When recoil-free γ-ray resonance absorption by neptunium-237 in orthorhombic BaNp2F11 (space group Ima2) is calculated with DFT-r2SCAN, the mean isomer shift against NpAl2 is -22 mm/s.

We ran DFT-r2SCAN on recoil-free γ-ray resonance absorption by neptunium-237 in rhombohedral NpB2C (space group R-3m) and found that its mean isomer shift against NpAl2 is 7 mm/s.